Computed values

1. Ti3MoIr2 (P-3m1), (10-13) surface: r2SCAN work function φ 3.9 eV
2. Ga2LaMg5 (Immm), (010) facet: r2SCAN+rVV10 work function φ 3.3 eV
3. ScPtGaAl (Cmc21), (110) surface, 11.5 Å film: HISS work function φ 3.4 eV
4. Fe3N2 (Pbcm), (010) facet, terminated by Fe over Fe2N, 2 N and Fe2N: r2SCAN work function φ 4.6 eV
5. Co2Pd2Ta3 (I4/mmm), (107) facet: r2SCAN work function φ 4.5 eV
6. Ge4Ni3 (C2/m), (001) facet, 14.0 Å thick film: HISS work function φ 4.6 eV
7. C9Mo2Nb9 (P-1), (20-1) facet: r2SCAN work function φ 3.7 eV
8. B2CaRh3 (P6/mmm), (21-30) facet: r2SCAN work function φ 3.5 eV
9. Ga3InLa2Pd4 (P-4m2), (001) facet, terminated by Ga over 2 Pd: r2SCAN work function φ 4.5 eV
10. VIr2 (I41/amd), (001) surface, 11.5 Å film: r2SCAN work function φ 5.1 eV
11. ScIrAl2 (Cmcm), (001) surface, 10.5 Å film: TM work function φ 4.0 eV
12. O2PbTh2 (I4/mmm), (102) facet: r2SCAN work function φ 2.9 eV
13. AlBiO4 (Cmmm), (331) facet, terminated by O over BiAlO2: r2SCAN work function φ 6.3 eV
14. PdSi2Ti2 (P4/mbm), (100) facet, 12.4 Å thick film: PBEsol work function φ 3.8 eV
15. Ga10La2Pd (I4/mmm), (101) facet, terminated by Ga over Ga, Ga, Ga and La: r2SCAN work function φ 4.2 eV
16. Ba2Si (Pnma), (001) surface, 5.0 Å film: PBEsol work function φ 1.9 eV